When AlGeO3 (P-31m) is calculated with GGA-PBEsol, the lowest optical phonon at the zone centre (negative if imaginary) is 191.8 cm⁻¹, the mean electronic relative permittivity is 3.588, the long-wavelength refractive index (mean over directions) is 1.894 and the birefringence (extraordinary less ordinary index) is 0.107.

We ran r2SCAN+rVV10 on Ag2Ba4Bi2PbTe6 (R-3m) and found that its volume is 37.7 Å³/atom.